Computed values

Within DFT-r2SCAN, Mg4Pd5Au in P4/mmm is found to have a reflectivity at 450 nm of 54 %, a reflectivity at 550 nm of 61 %, a reflectivity at 633 nm of 66 % and a reflectivity at 650 nm of 66 %. CuZnTe2 in R3m was studied in r²SCAN+rVV10, where its reflectivity at 450 nm equals 18 %, its reflectivity at 550 nm equals 8 %, its reflectivity at 633 nm equals 5 % and its reflectivity at 650 nm equals 11 %. tetragonal Ti2Co2PdAl5 in P4/mbm was studied in DFT-r2SCAN, where its reflectivity at 450 nm equals 46 %, its reflectivity at 550 nm equals 55 %, its reflectivity at 633 nm equals 57 % and its reflectivity at 650 nm equals 58 %. orthorhombic Ca3Pt2Ga3 in Cmcm was studied in DFT-r2SCAN, where its reflectivity at 450 nm equals 47 %, its reflectivity at 550 nm equals 49 %, its reflectivity at 633 nm equals 52 % and its reflectivity at 650 nm equals 53 %. Within DFT-r2SCAN, orthorhombic ScZr3 in Pmmn is found to have a reflectivity at 450 nm of 60 %, a reflectivity at 550 nm of 61 %, a reflectivity at 633 nm of 60 % and a reflectivity at 650 nm of 60 %. Within r²SCAN+rVV10, monoclinic Tl4Br3F2 in C2/m is found to have a reflectivity at 450 nm of 10 %, a reflectivity at 550 nm of 11 %, a reflectivity at 633 nm of 18 % and a reflectivity at 650 nm of 18 %. trigonal Ba2IrSi in P-3m1 was studied in DFT-r2SCAN, where its reflectivity at 450 nm equals 41 %, its reflectivity at 550 nm equals 45 %, its reflectivity at 633 nm equals 44 % and its reflectivity at 650 nm equals 44 %. orthorhombic Mo3Rh4 in Immm was studied in DFT-r2SCAN, where its reflectivity at 450 nm equals 67 %, its reflectivity at 550 nm equals 67 %, its reflectivity at 633 nm equals 69 % and its reflectivity at 650 nm equals 69 %.